When MgCa$_3$O (space group Pm-3m) is calculated with r2SCAN+rVV10, the unit-cell volume is 120.8 Å³ and the number of formula units Z is 1. When TlOBr (space group Pmmn) is calculated with HSE06+D3, the unit-cell volume (Z = 2) is 132.7 Å³. When CaSiSeO$_6$ (space group P312) is calculated with SevenNet-l3i5 (machine-learned potential), the unit-cell volume is 102.6 Å³ and the number of formula units Z is 1. When Cs$_5$HF$_4$ (space group C2/m) is calculated with DFT (r2SCAN), the unit-cell volume is 559.1 Å³ and the number of atoms in the cell is 20. When AlPdMg$_4$ (space group I422) is calculated with DFT (r2SCAN), the unit-cell volume (12 atoms) is 234.5 Å³. We ran r2SCAN+rVV10 on BSe (space group R3m) and found that its unit-cell volume (hexagonal axes, Z = 6) is 195.4 Å³ and its volume per atom is 16.28 Å³. When Sc$_4$S$_7$O (space group Cm) is calculated with DFT-PBEsol, the unit-cell volume (Z = 2) is 432.3 Å³. We ran DFT (r2SCAN) on GaNi$_{12}$B$_5$ (space group Immm) and found that its unit-cell volume is 330.1 Å³ and its number of atoms in the cell is 36. When zincblende GaAs (space group F-43m) is calculated with PET-OMat-S (machine-learned potential), the unit-cell volume (Z = 4) is 190.6 Å³. When SnInAu (space group P6$_3$mc) is calculated with DFT (LDA), the unit-cell volume is 140.0 Å³, the number of atoms in the cell is 6 and the volume per atom is 23.33 Å³. When In$_2$Sr$_3$Ge$_4$ (space group C2/m) is calculated with DFT (r2SCAN), the unit-cell volume (18 atoms) is 481.7 Å³. When Hg$_2$BrCl (space group I4mm) is calculated with r2SCAN+rVV10, the unit-cell volume is 227.3 Å³ and the number of formula units Z is 2. When CoMo$_2$Ta$_3$ (space group P4/mmm) is calculated with mBEEF, the unit-cell volume (6 atoms) is 92.47 Å³. We ran HISS on InRh$_2$Nb$_2$ (space group I4/mmm) (remark: doubtful: it relaxed to a cell whose proportions differ from the given one's by over 8%) and found that its unit-cell volume is 166.6 Å³, its number of formula units Z is 2 and its volume per atom is 16.66 Å³. When Zr$_3$TaHf$_2$N$_6$ (space group R32) is calculated with DFT (r2SCAN), the unit-cell volume (hexagonal axes) is 418.4 Å³ and the number of atoms in the cell is 36. We ran DFT-PBEsol on stannite-type ZnCu$_2$GeTe$_4$ and found that its unit-cell volume is 426.3 Å³ and its number of formula units Z is 2.